Calculated properties

Task: estimate the HSE06 result for N2 Nb1 Y1 (R-3m).
Answer: calculated bandgap energy 0.00 eV

Task: estimate the HSE03 result for the (11-20) surface of NaCrSe2 (R3m) (9.3 Å film).
Answer: calculated bandgap energy 0.57 eV

Task: estimate the HLE16 result for C14H14N4O6 (P-1) (+3% uniaxial strain along [100], other dimensions held).
Answer: calculated bandgap energy 2.07 eV

Q: What does r2SCAN give for As1 C2 Cr4 Ga1 (P-6m2)?
A: The calculated bandgap energy is 0.00 eV.